[PBEsol+DMFT] NbCo2Cu [Fm-3m]: electronic heat capacity coefficient γ = 4.832 mJ/(mol K²)
[PBEsol+DMFT] In3Na2TiO6 [C2/m]: electronic heat capacity coefficient γ = 37.99 mJ/(mol K²)
[PBEsol+DMFT] MoV2S6 [R-3], +1.6% [11-20] uniaxial strain: electronic heat capacity coefficient γ = 21.987 mJ/(mol K²)
[PBEsol+DMFT] RuCo6Ni [P4/mmm]: electronic heat capacity coefficient γ = 98.64 mJ/(mol K²)
[PBEsol+DMFT] TiMo2Al [F-43m]: electronic heat capacity coefficient γ = 10.384 mJ/(mol K²)
[PBEsol+DMFT] V3Cr3Sb2 [R32], at 10 GPa: electronic heat capacity coefficient γ = 20.040 mJ/(mol K²)
[PBEsol+DMFT] Nb8Ag [I4/mmm], biaxially strained by -1% in the (001) plane: electronic heat capacity coefficient γ = 23.103 mJ/(mol K²)
[PBEsol+DMFT] (1 0 1)-oriented CoNi5 surface [P4/mmm], 4.8-Å-thick slab: electronic heat capacity coefficient γ = 180.66 mJ/(mol K²)